DFT results

BeHg2STe2 (space group P3m1) was studied in GGA-PBEsol, where its unit cell volume (Z = 1) equals 164.5 Å³. Within r2SCAN+rVV10, Mg2Si3Te6S2 (space group Fmm2) is found to have a unit cell volume of 1771 Å³ and a number of formula units Z of 4. PbSiAs2 (space group R3m) was studied in GGA-PBE, where its unit cell volume (hexagonal axes, 12 atoms) equals 345.7 Å³. rhombohedral Al4C3 was studied in GGA-PBEsol, where its unit cell volume (hexagonal axes, Z = 3) equals 241.1 Å³. Cs2AgBi (space group Cmcm) was studied in r²SCAN, where its unit cell volume equals 711.2 Å³ and its number of formula units Z equals 4. CaMn(BO3)2 (space group R-3) was studied in r2SCAN+rVV10, where its unit cell volume (hexagonal axes, Z = 3) equals 297.3 Å³. LaPdAl2 (space group Cmcm) was studied in PET-MAD-S 1.6 (machine-learned potential), where its unit cell volume (Z = 4) equals 348.6 Å³. ZrTaSi2 (space group R-3m) was studied in PET-MAD-S 1.6 (machine-learned potential), where its unit cell volume (hexagonal axes, Z = 3) equals 215.4 Å³ and its volume per atom equals 17.95 Å³. Ga2PSb (space group P-4m2) was studied in GGA-PBE, where its unit cell volume equals 100.7 Å³ and its number of formula units Z equals 1. Within HSE, Cu2ZnGeTe2Se2 (space group C2) is found to have a unit cell volume of 395.2 Å³ and a number of formula units Z of 2. CuSnZn2O4 (space group Pmm2) was studied in GGA-PBEsol, where its unit cell volume equals 109.7 Å³, its number of atoms in the cell equals 8 and its volume per atom equals 13.71 Å³. Cr2(PO4)(P2O7) (space group C2/c) was studied in HSE, where its unit cell volume (64 atoms) equals 766.1 Å³ and its volume per atom equals 11.97 Å³. NiAs-type PtSn was studied in r2SCAN+rVV10, where its unit cell volume equals 80.44 Å³ and its number of atoms in the cell equals 4. Within r2SCAN+rVV10, CrMoSe4 (space group Pm) is found to have a unit cell volume (6 atoms) of 122.0 Å³. KAuTe (space group P63/mmc) was studied in HSE, where its unit cell volume (Z = 2) equals 190.2 Å³. ordered CuAlSe0.5S1.5 (space group C2) was studied in r²SCAN, where its unit cell volume (16 atoms) equals 305.9 Å³.